{"compound": "Cd2STe", "space_group": "P-4m2", "method": "PET-OMAD-S (machine-learned potential)", "cell volume [Å³]": 116.8, "number of atoms in the cell": 4}
{"compound": "CsNb3SnSb4", "space_group": "P6/mmm", "method": "r2SCAN+rVV10", "volume of the unit cell (Z = 1) [Å³]": 265.8}
{"compound": "Hf3Ru2Cu", "space_group": "P4/mmm", "method": "DFT-PBEsol", "unit cell volume [Å³]": 99.01, "number of formula units Z": 1}
{"compound": "GaSeTe", "space_group": "P1", "method": "DFT-r2SCAN", "unit cell volume [Å³]": 168.7, "number of formula units Z": 2}
{"compound": "Ba2SnAl", "space_group": "Cm", "method": "PET-OMat-S (machine-learned potential)", "unit-cell volume [Å³]": 346.8, "number of formula units Z": 2, "volume per atom [Å³]": 43.35}
{"compound": "Al2InB3SbAs5", "space_group": "Cm", "method": "PET-OMat-S (machine-learned potential)", "cell volume (24 atoms) [Å³]": 486.6, "volume per atom [Å³]": 20.27}
{"compound": "Hf8Co3Cu", "space_group": "C222", "method": "DFT-PBEsol", "conventional cell volume (Z = 2) [Å³]": 420.2}
{"compound": "NaSc2UO6", "space_group": "R3", "method": "r2SCAN+U", "cell volume (hexagonal axes, 30 atoms) [Å³]": 390.3, "volume per atom [Å³]": 13.01}